Compound & Space group & Case & Method & Remark & Energy to exchange two nearby atoms [eV] \\
\hline
monoclinic BiLa$_{3}$O$_{3}$ & C2/m & Bi_La + La_Bi antisite pair, charge: 0 & r2SCAN & - & 5.78 \\
BaAg2Te2 & Pnma & Ag and Ba on each other's sites, charge: 0 & r2SCAN+rVV10 & ends as another defect, in which an exchanged atom lies far from the site that it was given & 2.10 \\
B2 SSr & - & S_Sr + Sr_S antisite pair, charge: 0 & r2SCAN & - & 3.81 \\
Pt2Si3 & P63/mmc & Pt and Si on each other's sites, charge: 0 & r2SCAN & - & 1.59 \\